Sc4TiTaMo4C10 (R3m) by r²SCAN with the coupling to phonons → linear specific heat coefficient at the r2SCAN level 58.02 mJ/(mol K²)